Computed values

compound; space group; system; theory; remark; result
wolframite-type gallium tantalate; -; neutral gallium-site vacancy, Ga-rich chemical potentials; r2SCAN; -; "unrelaxed formation energy 11.79 eV; change of net moment 1 μB"
PtSe; P42/mmc; neutral Se vacancy, Se-rich; r2SCAN; ends as Pt on Se's site beside a vacancy of Pt; unrelaxed formation energy 4.10 eV
tetragonal In2AsP; I-42d, no. 122; neutral phosphorus-site vacancy, P-rich chemical potentials; r²SCAN+rVV10; -; "unrelaxed formation energy 2.91 eV; change of net moment 0.9 μB"
tetragonal KGa3; I-4m2, no. 119; neutral potassium-site vacancy, 2a site (0, 0, 0), K-rich conditions; r2SCAN; -; unrelaxed formation energy 1.12 eV
tetragonal MgSb2O4; P4_2/mbc, no. 135; neutral antimony-site vacancy, Sb-rich chemical potentials; r2SCAN; -; "unrelaxed formation energy 8.43 eV; change of net moment 1 μB"
hexagonal W3MoSe8; P-6m2, no. 187; neutral tungsten-site vacancy, 2h site at (1/3, 2/3, 0.25), W-rich conditions; r²SCAN+rVV10; -; unrelaxed formation energy 5.61 eV
tetragonal Zn4BeS5; I-4m2, no. 119; neutral sulfur-site vacancy, Wyckoff 2c, x = 0, y = 0.5, z = 0.25, sulfur-rich; r2SCAN; -; "unrelaxed formation energy 4.53 eV; change of net moment 0.0 μB"
CrB-type CaSi; Cmcm; neutral Si vacancy, Si-rich; r2SCAN; -; unrelaxed formation energy 2.09 eV
monoclinic GaAl7N8; Cm, no. 8; neutral nitrogen-site vacancy, 4b position, fractional coordinates (0.15, 0.25, 0.17), nitrogen-rich conditions; r2SCAN; -; "unrelaxed formation energy 6.00 eV; change of net moment 1 μB"
orthorhombic CaSi2B2O8; Pnma, no. 62; neutral oxygen-site vacancy, Wyckoff 4c, x = 0.49, y = 0.25, z = 0.84, oxygen-rich; r2SCAN; -; "unrelaxed formation energy 6.62 eV; change of net moment 0.0 μB"
monoclinic InSbS; C2/m, no. 12; neutral antimony-site vacancy, Sb-rich chemical potentials; r²SCAN+rVV10; -; "unrelaxed formation energy 2.30 eV; change of net moment 1 μB"
tetragonal CsAuO; I4/mmm, no. 139; neutral cesium-site vacancy, Cs-rich chemical potentials; r²SCAN+rVV10; -; unrelaxed formation energy 3.73 eV
orthorhombic ScPdGa; Pnma, no. 62; neutral palladium-site vacancy, Pd-rich chemical potentials; r2SCAN; -; "unrelaxed formation energy 2.59 eV; change of net moment 0.0 μB"
Ba2Y(CO3)2F3; Pbcn; neutral Y vacancy, Y-rich; r2SCAN; -; "unrelaxed formation energy 17.28 eV; change of net moment 1 μB"
Sr2CuTeO6; I4/m; neutral Te vacancy, Te-rich; r2SCAN; -; "unrelaxed formation energy 11.91 eV; change of net moment 2 μB"
triclinic Sr2CrN3; P-1, no. 2; neutral chromium-site vacancy, Cr-rich chemical potentials; r2SCAN; -; "unrelaxed formation energy 9.63 eV; change of net moment 2 μB"
hexagonal Zr6CoGa2; P-62m, no. 189; neutral zirconium-site vacancy, Wyckoff 3f, x = 0.4, y = 0, z = 0, zirconium-rich growth conditions; r2SCAN; -; "unrelaxed formation energy 3.19 eV; change of net moment -0.5 μB"
aluminogermanate sodalite Li4Al3Ge3O12I; -; neutral iodine-site vacancy, I-rich chemical potentials; r2SCAN; -; unrelaxed formation energy 3.86 eV
cubic Sr4P2Se; Fd-3m, no. 227; neutral strontium-site vacancy, Sr-rich chemical potentials; r²SCAN+rVV10; -; "unrelaxed formation energy 5.55 eV; change of net moment 2 μB"
R-niobium pentoxide; C2/m, no. 12; neutral niobium-site vacancy, Nb-rich chemical potentials; r2SCAN; -; "unrelaxed formation energy 18.75 eV; change of net moment 1 μB"
monoclinic ScAl3N4; Cm, no. 8; neutral scandium-site vacancy, Sc-rich chemical potentials; r2SCAN; -; "unrelaxed formation energy 9.98 eV; change of net moment 1 μB"
WMo; Fd-3m; neutral W vacancy, W-rich; r2SCAN; -; "unrelaxed formation energy 3.50 eV; change of net moment 0.0 μB"
Cu2MgSiSe4; Pmn21; neutral Si vacancy, Si-rich; r2SCAN; -; unrelaxed formation energy 3.77 eV
CuAu-type NiPt; -; neutral nickel-site vacancy, Ni-rich chemical potentials; r2SCAN; -; "unrelaxed formation energy 1.10 eV; change of net moment -0.6 μB"